Computed values

PBEsol predicts that BiTa in No. 109 has a unit cell volume (Z = 4) of 181.1 Å³. MEAM (force field) gives NiCo2Fe in No. 156 a volume of the conventional unit cell of 44.90 Å³, a number of atoms in the cell of 4 and a volume per atom of 11.22 Å³.